DFT results

1. Zr2SiC (P63/mmc): r2SCAN unit cell volume 129.7 Å³, number of formula units Z 2
2. orthorhombic CsSr$_2$PaS$_5$ (No. 71): r²SCAN+rVV10 conventional cell volume (Z = 2) 549.2 Å³
3. cubic Co$_2$MnSn (No. 225): r2SCAN volume of the conventional unit cell 211.2 Å³, number of atoms in the cell 16, volume per atom 13.20 Å³
4. InGa3S4 (P3m1): LDA cell volume 172.0 Å³, number of atoms in the cell 8, volume per atom 21.50 Å³
5. hexagonal ScHfN (No. 187): PET-OMat-S (machine-learned potential) cell volume (Z = 2) 93.82 Å³, volume per atom 15.64 Å³
6. tetragonal Nb$_4$Ni$_6$Sn$_5$ (No. 82): PBE cell volume 544.8 Å³, number of formula units Z 2
7. orthorhombic SrMg$_5$In$_2$ (No. 71): r2SCAN conventional cell volume (16 atoms) 426.7 Å³, volume per atom 26.67 Å³
8. PdGaTe4 (P-1): PBEsol unit cell volume (6 atoms) 149.1 Å³
9. cubic Co$_3$Fe (No. 221): MEAM (force field) unit cell volume (4 atoms) 45.34 Å³, volume per atom 11.34 Å³
10. stannite Cu$_2$CdGeTe$_4$: HSE06 unit-cell volume (16 atoms) 462.5 Å³, volume per atom 28.91 Å³
11. tetragonal titanium orthosilicate (No. 88): r2SCAN volume of the conventional unit cell 212.6 Å³, number of atoms in the cell 24
12. hexagonal Nb$_4$GeC$_2$Sb (No. 187): PET-OMAD-S (machine-learned potential) conventional cell volume (Z = 1) 118.5 Å³
13. rhombohedral bismuth oxyfluoride (No. 166): PBEsol volume of the conventional unit cell (hexagonal axes) 275.5 Å³, number of atoms in the cell 18
14. orthorhombic La$_2$CuNiRu$_2$Ge$_4$ (No. 21): r²SCAN+rVV10 cell volume V (Z = 2) 362.1 Å³
15. monoclinic Rb$_2$Li$_4$Zn$_2$Te$_7$ (No. 12): r²SCAN+rVV10 unit cell volume 900.0 Å³, number of formula units Z 2
16. orthorhombic Ba$_2$CuTiN$_3$ (No. 51): r2SCAN unit cell volume (14 atoms) 261.7 Å³